Computed values

| Crystal | Symmetry | Theory | Result |
|---|---|---|---|
| Ag4Pt5Ti3 | #8 | LDA | DOS within ~0.4 eV of EF 0.779 states/eV per atom |
| Co4HfLi6Ti5 | #38 | r2SCAN | DOS within ~0.4 eV of EF 0.701 states/eV per atom; formation energy referenced to the P-62m phases of Hf3Co2Li3 and Ti3Co2Li3 7.285 meV per atom |